First-principles data

Crystal, Space group, Case, Theory, Remark, Result
rhombohedral Li3Fe2(PO4)3, -, at 300 K, r²SCAN+U, -, phonon thermal conductivity (κph) 2.9 W/(m·K); isotope-pure lattice thermal conductivity (LTC) 2.9 W/(m·K); lattice thermal conductivity at a crystallite size of 100 nm 2.3 W/(m·K); phonon thermal diffusivity 1.2 mm²/s; CV 2.43 MJ/(m³ K); Cv-weighted anharmonic phonon linewidth as % of frequency 3.0
Y2GeO5 (20-1)/CaF2 (110), -, -, r²SCAN+rVV10, -, work per unit area to separate the interface into two free surfaces 0.99 J m-2; shortest interatomic distance across the interface 2.14 angstrom; interface dipole potential step ΔV 1.58 eV
Ru4Au5, I4/mmm, -, PBEsol, -, electronic density of states near the Fermi level (within about 0.2 eV) 1.061 states/eV per atom; modulus of rigidity (Hill average) 77.23 GPa; aggregate Young's modulus Y (VRH) 207.6 GPa; elastic stiffness c11 298.5 GPa; elastic stiffness c12 159.5 GPa; elastic stiffness c13 188.2 GPa
Sr4BiAs2, I-42d, -, r²SCAN+rVV10, -, Im ε_inter at ħω = 0.5 eV 27; Im ε_inter at ħω = 0.75 eV 8.2; Im ε_inter at ħω = 1 eV 7.4; Im ε_inter at ħω = 1.25 eV 3.7; Im ε_inter at ħω = 1.5 eV 1.7; Im ε_inter at ħω = 2 eV 0.19
ZrSnS2Se2, C2/m, -, rVV10, -, electronic density of states near the Fermi level (within about 0.2 eV) 0.226 states/eV per atom; modulus of rigidity (Hill average) 16.11 GPa; aggregate Young's modulus Y (VRH) 41.82 GPa; νH 0.298
Sr2Sb2O7, Imma, at 600 K, r²SCAN, -, a-axis lattice thermal conductivity 2.2 W/(m·K); b-axis lattice thermal conductivity 2.3 W/(m·K); κph ∥ c 2.1 W/(m·K)
zinc-blende CdTe, F-43m, +1.6% uniaxial strain along [110], PBEsol+D3, -, E(ε) − E(0) 0.899 meV/atom; σ_uniaxial (tensile > 0) 0.537 GPa
Mg4PdZn3, P4/mmm, -, r²SCAN, -, 450 nm reflectance 79 %; 550 nm reflectance 84 %; 633 nm reflectance 84 %; 650 nm reflectance 84 %
CrPd2, P21/m, -, PET-OMat-S (machine-learned potential), -, volume per atom 15.0 A^3/atom
Zn3SiGe2P6, C2, -, PBEsol, -, lowest zone-center optical phonon frequency (negative if imaginary) 94.80 cm-1
RhTe6Cl3, R-3c, -, r²SCAN+rVV10, -, mh (∥ ab) 0.56 m_0; hole eff. mass (c direction) 0.87 m_0
BaSr3Bi2S, I4mm, -, SOGGA, -, directionally averaged hole effective mass (harmonic mean) 0.182 m_0
Sc3P2 (100), Pnma, Sc termination above ScP, r²SCAN, -, work function 2.69 eV
Zr3Ir2Sn3, P-62m, Sn-119 Moessbauer spectrometry, r²SCAN, -, δ(Sn) relative to CaSnO3 or SnO2 1.83 mm/s; Sn quadrupole splitting 0.83 mm/s; zz component of the Sn electric-field-gradient tensor in its principal axis system -10.0 ×10²¹ V/m²; Sn quadrupolar asymmetry parameter ηQ 0.17
Li3Rh4As, R-3m, -, r²SCAN, -, E_form -0.32 eV atom⁻¹
Li2Co3B2, Pbam, (110) surface, the study of adsorption in HSE06 (starting from r²SCAN's structures), -, HSE06 adsorption energy of H -0.98 eV
ZrRhGe, P-62m, -, r²SCAN, -, zz component of the Zr electric-field-gradient tensor in its principal axis system -3.39 ×10²¹ V/m²; Zr quadrupolar asymmetry parameter ηQ 0.53; size of the Zr NMR quadrupolar coupling CQ 14.4 MHz; highest pure quadrupole resonance frequency of zirconium 4.12 MHz; zz component of the Ge electric-field-gradient tensor in its principal axis system 3.27 ×10²¹ V/m²; Ge quadrupolar asymmetry parameter ηQ 0.68
GeSnSeTe, R-3m, -, PET-OMat-S (machine-learned potential), without LO-TO splitting, top zone-centre optical mode 166 cm-1
TaCoNi2, P4/mmm, -, HSE12s, -, theoretical band gap 0.00 eV
BiTh3Te2, P-3m1, -, r²SCAN with the coupling to phonons, -, γ (r2SCAN) 9.08 mJ/(mol K²)
CsPuO4, P21/c, -, r²SCAN+U, -, O 2p electron count per atom (filled states) 4.4; occupied O 2p band centre relative to the VBM -2.14 eV
ZnTe, P63mc, "Sb atom occupying a Te lattice site (Sb_Te), site 2b at 1/3 2/3 0.47, in the growth that favours it most", r²SCAN+rVV10 with HSE06 band edges, -, defect formation energy at the valence band maximum (q = +1) 1.15 eV; defect formation energy at the valence band maximum (q = 0) 0.79 eV; defect formation energy at the valence band maximum (q = -1) 1.25 eV
ScHfAg, C2/m, -, r²SCAN, -, Sc 3d electron count per atom (filled states) 1.8; occupied Sc 3d band center relative to the Fermi level -1.31 eV; Hf 5d electron count per atom (filled states) 3.2; occupied Hf 5d band center relative to the Fermi level -1.28 eV; Ag 4d electron count per atom (filled states) 9.8; occupied Ag 4d band center relative to the Fermi level -5.15 eV
Y6CO2N2, C2/m, -, r²SCAN, -, 450 nm reflectance 22 %; 550 nm reflectance 27 %; 633 nm reflectance 32 %; 650 nm reflectance 33 %